Simulation summary

With DFT-HSE06, we obtain for a neutral In_{Al} center (next to 2 As and 2 Sb) in AlAsIn2Sb2 [Pm, No. 6] (24-atom cell, from the pure elements) a formation enthalpy of 0.15 eV.

Calculations on a neutral V_{Se} center in Al2MgSe4 [I-4, No. 82] (56-atom cell, from the pure elements) with DFT-PBEsol yield a formation enthalpy of 3.19 eV.

With DFT-r2SCAN, we obtain for a neutral V_{Sb} center in Mo2S2Sb [P21/m, No. 11] (Sb-rich) a formation enthalpy of 1.76 eV.

With DFT-r2SCAN, we obtain for a neutral Ni_{Mn} center in MnNi2Zn [Fm-3m, No. 225] (32-atom cell, from the pure elements) a formation enthalpy of 0.98 eV.

With DFT-r2SCAN, we obtain for a neutral V_{O} center (next to 1 Al, 1 Cu and 2 Ga) in AlCu2GaO4 [Pmma, No. 51] (32-atom cell, from the pure elements) a formation enthalpy of 5.22 eV.

With DFT-HSE06, we obtain for a neutral As-on-Ga antisite (site 2 of 3) in Ga3AlN2As2 [Cm] (32-atom cell, from the pure elements) (remark: doubtful: it includes the strain energy of another functional's geometry) a formation enthalpy of 2.03 eV.

Calculations on a neutral V_{Sb} center (site 3 of 4) in AlIn4PSb4 [R3m, No. 160] (30-atom cell, from the pure elements) with r2SCAN+rVV10 (remark: doubtful: it includes the strain energy of another functional's geometry) yield a formation enthalpy of 2.41 eV.

With DFT-r2SCAN, we obtain for a neutral V_{O} center in post-titanite CaGe2O5 (site 4h at 0.16 0.07 0.5, O-rich) a formation enthalpy of 4.73 eV.

Calculations on a neutral O vacancy in SrZnO2 [Pnma] (site 4c at 0.26 0.25 0.46, O-rich) with DFT-r2SCAN yield a formation enthalpy of 4.75 eV.

Calculations on a neutral V_{Mg} center in ordered Mg0.8Hg0.2S [R3m, No. 160] (site 3a at 0 0 0.2, Mg-rich) with DFT-r2SCAN yield a formation enthalpy of 5.35 eV.

With DFT-r2SCAN, we obtain for a neutral V_{Zn} center (site 2 of 5) in MgS3Te3Zn5 [P3m1, No. 156] (36-atom cell, from the pure elements) a formation enthalpy of 2.27 eV.

With DFT-PBEsol, we obtain for a neutral vanadium-on-W antisite in V3W [Fm-3m, No. 225] (32-atom cell, W-rich) a formation enthalpy of 0.26 eV.

With DFT-r2SCAN, we obtain for a neutral Te_{i} center in Cd5Se6Te2Zn3 [R3m, No. 160] (48-atom cell, from the pure elements) a formation enthalpy of 1.61 eV.

With HSE06+D3, we obtain for a neutral V_{S} center in Ag2BeS4Si [I-4, No. 82] (S-rich) a formation enthalpy of 2.83 eV.

Calculations on a neutral Al-on-Ag antisite (5-fold site) in Sr2AuAg3Al4 [P-4m2] (30-atom cell, from the pure elements) with DFT-PBEsol yield a formation enthalpy of 0.02 eV.

With DFT-r2SCAN, we obtain for a neutral V_{Sc} center in perovskite gadolinium scandate (Sc-rich) a formation enthalpy of 14.59 eV.

Calculations on a neutral In vacancy in Pt6AgIn [P4/mmm] (32-atom cell, from the pure elements) with DFT-HSE06 (remark: doubtful: it includes the strain energy of another functional's geometry) yield a formation enthalpy of 3.03 eV.

Calculations on a neutral V_{Ti} center in titanium monoxide [P-62m, No. 189] (site 2d at 1/3 2/3 0.5, Ti-rich) with r2SCAN+U yield a formation enthalpy of 1.49 eV.

With r2SCAN+rVV10, we obtain for a neutral Sr_{Ba} center (site 1 of 2) in Ba2PbSe4Sr [P2/m, No. 10] (32-atom cell, from the pure elements) (remark: doubtful: it includes the strain energy of another functional's geometry) a formation enthalpy of 0.09 eV.

With PET-MAD-S 1.6 (machine-learned potential), we obtain for a neutral V_{Pt} center (site 3 of 3) in Al3Pt4SiSr2 [C222, No. 21] (30-atom cell, from the pure elements) a formation enthalpy of 3.03 eV.

Calculations on a neutral V_{Zn} center in As2CdLa2O2Zn [P-4m2, No. 115] (32-atom cell, from the pure elements) with DFT-HSE06 (remark: doubtful: it includes the strain energy of another functional's geometry) yield a formation enthalpy of 1.79 eV.

Calculations on a neutral Br vacancy in AcBr2I [Cmcm] (24-atom cell, from the pure elements) with SCAN (remark: doubtful: it includes the strain energy of another functional's geometry) yield a formation enthalpy of 4.00 eV.

Calculations on a neutral V_{F} center (4-fold site) in BaF8Sr2Zn [P2/m, No. 10] (36-atom cell, from the pure elements) with DFT-PBEsol yield a formation enthalpy of 5.20 eV.

With DFT-r2SCAN, we obtain for a neutral Li vacancy in RbLi2YCl6 [R-3] (40-atom cell, from the pure elements) (remark: doubtful: it includes the strain energy of another functional's geometry) a formation enthalpy of 5.46 eV.